{"formula": "SrAg5Al7", "sg": "#44", "xc": "r2SCAN meta-GGA", "N_4d(E_F) of Sr in states/(eV·Sr atom)": 0.43, "N_4d(E_F) of Ag in states/(eV·Ag atom)": 0.047, "N_3p(E_F) of Al in states/(eV·Al atom)": 0.23}
{"formula": "IrPd5Al6", "sg": "#71", "xc": "r2SCAN meta-GGA", "N_5d(E_F) of Ir in states/(eV·Ir atom)": 0.71, "N_4d(E_F) of Pd in states/(eV·Pd atom)": 0.23, "N_3p(E_F) of Al in states/(eV·Al atom)": 0.28}
{"formula": "HfTi3Sb2", "sg": "#26", "xc": "r2SCAN meta-GGA", "N_5d(E_F) of Hf in states/(eV·Hf atom)": 0.57, "N_3d(E_F) of Ti in states/(eV·Ti atom)": 1.04, "N_5s(E_F) of Sb in states/(eV·Sb atom)": 0.007, "N_5p(E_F) of Sb in states/(eV·Sb atom)": 0.060}
{"formula": "VRh6Pt", "sg": "#123", "xc": "r2SCAN meta-GGA", "N_3d(E_F) of V in states/(eV·V atom)": 0.76, "N_4d(E_F) of Rh in states/(eV·Rh atom)": 0.99, "N_5d(E_F) of Pt in states/(eV·Pt atom)": 1.15}
{"formula": "VCr4Mn5", "sg": "#123", "xc": "r2SCAN meta-GGA", "N_3d(E_F) of V in states/(eV·V atom)": 0.26, "N_3d(E_F) of Cr in states/(eV·Cr atom)": 0.71, "N_3d(E_F) of Mn in states/(eV·Mn atom)": 0.21}
{"formula": "Au4Al3Sn", "sg": "#25", "xc": "r2SCAN meta-GGA", "N_5d(E_F) of Au in states/(eV·Au atom)": 0.066, "N_3p(E_F) of Al in states/(eV·Al atom)": 0.27, "N_5s(E_F) of Sn in states/(eV·Sn atom)": 0.078, "N_5p(E_F) of Sn in states/(eV·Sn atom)": 0.32}
{"formula": "L21 Ru2NbAl", "xc": "r2SCAN meta-GGA", "N_4d(E_F) of Ru in states/(eV·Ru atom)": 0.027, "N_4d(E_F) of Nb in states/(eV·Nb atom)": 0.061, "N_3p(E_F) of Al in states/(eV·Al atom)": 0.018}
{"formula": "Ti2NiAl3", "sg": "#194", "xc": "r2SCAN meta-GGA", "N_3d(E_F) of Ti in states/(eV·Ti atom)": 1.00, "N_3d(E_F) of Ni in states/(eV·Ni atom)": 0.51, "N_3p(E_F) of Al in states/(eV·Al atom)": 0.14}
{"formula": "V2CSe2", "sg": "#166", "xc": "r²SCAN+rVV10", "N_3d(E_F) of V in states/(eV·V atom)": 0.39, "N_2p(E_F) of C in states/(eV·C atom)": 0.043, "N_4p(E_F) of Se in states/(eV·Se atom)": 0.11}
{"formula": "Zr3Ni2Pt2As4", "sg": "Pm", "xc": "r2SCAN meta-GGA", "N_4d(E_F) of Zr in states/(eV·Zr atom)": 0.38, "N_3d(E_F) of Ni in states/(eV·Ni atom)": 0.37, "N_5d(E_F) of Pt in states/(eV·Pt atom)": 0.14, "N_4s(E_F) of As in states/(eV·As atom)": 0.012, "N_4p(E_F) of As in states/(eV·As atom)": 0.12}
{"formula": "Hf2FeNi9", "sg": "#123", "xc": "r2SCAN meta-GGA", "N_5d(E_F) of Hf in states/(eV·Hf atom)": 0.093, "N_3d(E_F) of Fe in states/(eV·Fe atom)": 0.11, "N_3d(E_F) of Ni in states/(eV·Ni atom)": 0.34}
{"formula": "Zr4In2CP", "sg": "#164", "xc": "r2SCAN meta-GGA", "N_4d(E_F) of Zr in states/(eV·Zr atom)": 0.69, "N_5s(E_F) of In in states/(eV·In atom)": 0.025, "N_5p(E_F) of In in states/(eV·In atom)": 0.21, "N_2p(E_F) of C in states/(eV·C atom)": 0.044, "N_3p(E_F) of P in states/(eV·P atom)": 0.037}